| Crystal | Symmetry | Case | Theory | Remark | Result |
|---|---|---|---|---|---|
| rhombohedral K3La3USe8 | R-3m | - | r2SCAN+rVV10 | - | calculated band gap 0.94 eV |
| tetragonal Nb2Si | I4/mcm | spin polarization neglected | r²SCAN | - | density 7.26 g cm⁻³; cohesive energy 6.48 eV atom⁻¹; DOS(EF) 0.596 per eV per atom |
| monoclinic InAl5P5Sb | Cm | neutral P vacancy (V_P) (site 3 of 5), 36-atom simulation cell, with respect to the elemental phases | HSE | doubtful: it includes the strain energy of another functional's geometry | defect formation enthalpy ΔHf 4.49 eV |
| triclinic BaAlSi5O2N7 | P1 | - | diffusion Monte Carlo on cohesion (with LDA's fixed nodes) | - | diffusion Monte Carlo cohesive energy 6.10 eV atom⁻¹ |
| hexagonal LaMg2In3 | P6_3/mmc | - | r²SCAN | - | interband ε2 at 0.5 eV 88; interband ε2 at 0.75 eV 64; interband ε2 at 1 eV 44; interband ε2 at 1.25 eV 30; interband ε2 at 1.5 eV 39; interband ε2 at 2 eV 24 |
| amorphous La95Sc5 oxynitride with 19% N | - | - | r2SCAN+rVV10 | a learned potential made the glass | harmonic lattice specific heat CV at 500 K 0.359 kJ/(kg K); harmonic lattice specific heat CV at 600 K 0.365 kJ/(kg K) |
| BaTiF6 (10-10) [R-3m] with a K2PtS2 (001) [Immm] overlayer | - | - | r2SCAN+rVV10 with HSE06 band edges | - | valence band offset ΔEv (positive if lower in BaTiF6) 5.55 eV; conduction band offset ΔEc (positive if lower in BaTiF6) 1.32 eV |
| stannite Cu2CdSiTe4 | I-42m | Cd-site Eu (Eu_Cd), Δμ at the growth limit of lowest defect ΔHf | r2SCAN+rVV10 with HSE06 band edges | - | defect formation energy of the +1 charge state for EF at the valence band edge 1.37 eV; defect formation energy of the 0 charge state for EF at the valence band edge 1.26 eV; defect formation energy of the -1 charge state for EF at the valence band edge 2.90 eV |
| B2 CsBr | - | - | BLYP | - | mean atomic volume 46.1 Å³/atom |
| Ba3Sr3InGa2 | P-62m | - | r²SCAN | - | relative change in magnetic moment per unit volumetric strain, (dM/M)/(dV/V) 0.94 |
| orthorhombic Ca3AlP3 | Pnma | H interstitial (H_i), Δμ at the growth limit of lowest defect ΔHf | r2SCAN with HSE06 band edges | - | defect formation energy of the +1 charge state for EF at the valence band edge 0.19 eV; defect formation energy of the -1 charge state for EF at the valence band edge 2.45 eV |
| Pt2Au | I4/mmm | (110) surface, 5.9 Å film | r2SCAN+SOC | - | DOS near EF (about ±0.2 eV) 1.147 states/eV per atom |
| trigonal InCdGaF6 | P312 | +1.2% equibiaxial strain in (0001) | r²SCAN | - | static k value 11.7 |
| tetragonal LaIrIn2Bi | P4/mmm | - | r2SCAN+rVV10 | - | electric field gradient asymmetry η at the lanthanum nucleus 0.00; electric field gradient Vzz at In -42.2 ×10²¹ V/m²; electric field gradient asymmetry η at the indium nucleus 0.11 |
| CoTiTeO6 | P-31c | - | r2SCAN+U | - | in-plane electron effective mass m*ab 0.90 m₀; electron effective mass along [001] 5.1 m₀ |
| triclinic C13H18Cl2FeN4O | P1 | - | r2SCAN+rVV10 | - | modulus of rigidity (G) 5.7 GPa; elastic modulus (E) 15.3 GPa; Poisson's coefficient ν 0.33; density 1.59 g cm⁻³; bulk modulus 14.5 GPa; universal anisotropy factor AU 1.7 |